Simulation summary

r2SCAN, quasi-harmonic to first order, at constant pressure, with the electrons' part, if any predicts that BeB2S4 (I-4) has a heat capacity at constant pressure at 300 K by r2SCAN of 123.2 J/(mol K).
r2SCAN+rVV10 gives monoclinic Sc6GaTe5 (C2/m) an energy above hull of 20 meV/atom, a cohesive energy of 4.65 eV/atom, a states at Fermi level of 0.55 per eV per atom, an unenhanced Sommerfeld coefficient of 15.6 mJ/(mol K²), a density of 5.49 g/cm³ and a formation energy with spin-orbit coupling of -1.240 eV/atom.
r²SCAN predicts that cubic ZrTiTaNb (F-43m) has an energy above hull of 90 meV/atom, a cohesive energy of 6.10 eV/atom, a states at Fermi level of 1.25 per eV per atom, an unenhanced Sommerfeld coefficient of 11.80 mJ/(mol K²), a density of 8.97 g/cm³ and a formation energy with spin-orbit coupling of 0.085 eV/atom.
r²SCAN predicts that BaNb2O3(PO4)2 (R-3c) has a vibrational entropy (50 K) of 26 J/(mol K), a vibrational entropy (100 K) of 86 J/(mol K), a vibrational entropy (200 K) of 203 J/(mol K), a vibrational entropy (298 K) of 302 J/(mol K), a vibrational entropy (600 K) of 525 J/(mol K) and a vibrational entropy (1000 K) of 712 J/(mol K).
PBEsol+DMFT gives the (110) surface of NaBa2RuO6 (Fm-3m) (5.8 Å film) an electronic heat capacity coefficient γ of 34.19 mJ/(mol K²).
r2SCAN+U gives tetragonal Mg2ZnMnO4 (I-42m) a vibrational entropy (50 K) of 8.0 J/(mol K), a vibrational entropy (100 K) of 33.6 J/(mol K), a vibrational entropy (200 K) of 92.8 J/(mol K), a vibrational entropy (298 K) of 147.2 J/(mol K), a vibrational entropy (600 K) of 268.0 J/(mol K) and a vibrational entropy (1000 K) of 364.8 J/(mol K).
r²SCAN gives rhombohedral SrNi2Sn (R-3m) an energy above hull of 76 meV/atom, a cohesive energy of 3.91 eV/atom, a states at Fermi level of 0.56 per eV per atom, an unenhanced Sommerfeld coefficient of 5.32 mJ/(mol K²), a density of 6.23 g/cm³ and a formation energy with spin-orbit coupling of -0.322 eV/atom.
r²SCAN gives Ni2RhCuN (P4/mmm) an energy above hull of 75 meV/atom, a cohesive energy of 4.62 eV/atom, a states at Fermi level of 0.84 per eV per atom, an unenhanced Sommerfeld coefficient of 9.90 mJ/(mol K²) and a density of 9.02 g/cm³.
r²SCAN predicts that monoclinic Ti5VC3 (C2/m) has an energy above hull of 58 meV/atom, a cohesive energy of 6.36 eV/atom, a states at Fermi level of 0.57 per eV per atom, an unenhanced Sommerfeld coefficient of 12.15 mJ/(mol K²) and a density of 4.72 g/cm³.
r²SCAN gives rhombohedral Li8CdGa2 (R-3m) an energy above hull of 11 meV/atom, a cohesive energy of 1.99 eV/atom, a states at Fermi level of 0.34 per eV per atom, an unenhanced Sommerfeld coefficient of 8.9 mJ/(mol K²) and a density of 2.80 g/cm³.
r²SCAN predicts that cubic ScCoNiGa (F-43m) has an energy above hull of 22 meV/atom, a cohesive energy of 4.55 eV/atom, a states at Fermi level of 0.35 per eV per atom, an unenhanced Sommerfeld coefficient of 3.24 mJ/(mol K²) and a density of 7.14 g/cm³.
r²SCAN predicts that L12 FeNi3 has a specific heat at 300 K of 0.407 J/(g K) and an electrons part of heat capacity of 1.6 J/(mol K).